Calculated properties

When monoclinic Cd₂Si₂BiAs₃ [C2] is calculated with r2SCAN, the unit-cell volume is 417.2 Å³ and the number of atoms in the cell is 16.
We ran PBE on cubic Ca₃ZnO₄ [Pm-3m] and found that its volume of the conventional unit cell is 106.0 Å³ and its number of formula units Z is 1.